Calculated properties

We ran r²SCAN on GdSnC (space group P4/nmm) and found that its conventional cell volume is 130.9 Å³ and its number of atoms in the cell is 6.